Computed values

| Formula | Symmetry | Case | Theory | Result |
|---|---|---|---|---|
| CaZnSi2 | Cmcm | - | r²SCAN | D(EF) 0.26 per eV per atom |
| SrB12H12(11-20) slab | P31c, #159 | terminated by H (out of BH2), with H (out of BH), H, B (out of BH), BH, B, BH (out of BH2) and BH beneath, from the bulk band edges | r²SCAN | valence band maximum below the vacuum level 8.09 eV |
| Ba2ZnPuS5 | Cmc2_1, #36 | - | r²SCAN+rVV10 | electric field gradient Vzz at Zn 5.52 ×10²¹ V/m²; zinc electric field gradient (EFG) asymmetry parameter 0.74; magnitude of CQ(Zn) 16.3 MHz; highest Zn NQR frequency 4.50 MHz |
| C8H12ClCu | P-1, #2 | - | r²SCAN+rVV10 | magnitude of CQ(Cl) 17.1 MHz; highest Cl NQR frequency 8.59 MHz |
| Y2ZrO5 | Cmc2_1, #36 | - | r²SCAN | magnetic moment 0.00 μB/atom |
| CsGeBiCl6 | P312 | - | r²SCAN | effective mass of electrons 0.87 m_0 |
| Pd8ZnBi2 | C2/m, #12 | - | r²SCAN | average QTAIM charge of Pd -0.22 e; average QTAIM charge of Zn 0.54 e; average QTAIM charge of Bi 0.60 e |
| Pm-3m HfIr3(110) on R-3m Bi2Te3(0001) | - | - | r²SCAN+rVV10 | closest atomic contact across the interface 2.66 Å; interfacial dipole -0.0657 eV |
| tetragonal Ba2MgSi2O7(100) slab | - | O-terminated, with Ba beneath, from the bulk band edges | r²SCAN | conduction band minimum below the vacuum level 1.52 eV |
| NbAu2Ag | P4/mmm | - | LDA | D(E) averaged from about 0.2 eV below to about 0.2 eV above EF 0.599 states/eV per atom; average vF 5.531 10⁵ m/s |
| Ca2Al2Se5 | P-3m1 | - | r²SCAN+rVV10 | root-mean-square displacement of Ca along one axis at 298 K 0.104 Å; root-mean-square displacement of Al along one axis at 298 K 0.104 Å; root-mean-square displacement of Se along one axis at 298 K 0.104 Å |
| In3AsTe3 | Cm | - | r²SCAN+rVV10 | density-of-states mass of conduction electrons 0.075 m_0; Nc at room temperature 5.2e+17 cm^-3; splitting between the lowest and second-lowest conduction bands 0.90 eV; effective mass of holes 0.49 m_0; mdh* 1.4 m_0; Nv at room temperature 4.1e+19 cm^-3 |